DFT results

According to r²SCAN, ordered Mg$_{0.25}$Cd$_{0.25}$Zn$_{0.5}$Te in #82 has an enthalpy of formation of -0.68 eV atom⁻¹.
According to r²SCAN, ordered Ga$_{0.2}$Al$_{0.8}$P$_{0.4}$As$_{0.6}$ in #160 has an enthalpy of formation of -0.63 eV atom⁻¹.
At the r²SCAN level, Sc4In2O in I4/mmm shows an enthalpy of formation of -1.26 eV atom⁻¹.
At the r2SCAN+D3(BJ) level, ReSeTe in #2 (remark: doubtful: it includes the strain energy of another functional's geometry) shows an enthalpy of formation of -0.31 eV atom⁻¹.
According to r²SCAN, α-CdO$_4$U has an enthalpy of formation of -2.64 eV atom⁻¹.
According to GGA-PBEsol, Br$_3$RbZr in #194 has an enthalpy of formation of -1.52 eV atom⁻¹.
According to r²SCAN, Co$_3$Se$_8$Ta$_2$ in #55 has an enthalpy of formation of -0.58 eV atom⁻¹.
At the r2SCAN+rVV10 level, RuSb in #62 (spin-unpolarized) shows an enthalpy of formation of -0.16 eV atom⁻¹.